Calculated properties

HSE06 predicts that CaIrGaZn [R3m, No. 160] (remark: doubtful: it includes the strain energy of another functional's geometry) has a formation energy of -0.43 eV per atom. r²SCAN gives Nb<sub>2</sub>RhIrSn<sub>2</sub> [Pm, No. 6] a formation energy of -0.62 eV per atom. r²SCAN predicts that γ-sodium hexafluorozirconate has a formation energy of -3.64 eV per atom. OFR2 gives Ga3B5N5As3 [P3m1] (remark: doubtful: it includes the strain energy of another functional's geometry) a formation energy of 0.14 eV per atom. r2SCAN+U predicts that K<sub>2</sub>U(PO<sub>4</sub>)<sub>2</sub> [P-3, No. 147] has a formation energy of -2.85 eV per atom. rev-vdW-DF2 predicts that Zr<sub>4</sub>C<sub>3</sub>N [Pm-3m, No. 221] has a formation energy of -1.29 eV per atom. PBEsol gives PdGeTe [F-43m, No. 216] a formation energy of -0.27 eV per atom. r2SCAN+rVV10 predicts that YPSe<sub>3</sub> [P2<sub>1</sub>, No. 4] has a formation energy of -1.13 eV per atom. r2SCAN+U gives Sr<sub>2</sub>FeSbO<sub>6</sub> [I4/m, No. 87] a formation energy of -2.46 eV per atom. OFR2 predicts that HfW [Fd-3m, No. 227] has a formation energy of 0.13 eV per atom. r2SCAN+U gives Co<sub>2</sub>Mn<sub>3</sub>Sn(PO<sub>4</sub>)<sub>6</sub> [P1, No. 1] a formation energy of -2.19 eV per atom. r²SCAN predicts that ScCuAl<sub>4</sub> [Cmcm, No. 63] has a formation energy of -0.34 eV per atom.